Simulation summary

PBEsol predicts that Rb4IBr3F4 (Amm2) has a static εr of 9.0.
LDA gives ordered Mg0.25Cd0.75Se0.5S0.5 (Cmm2, orthorhombic) (remark: doubtful) a static εr of 9.3.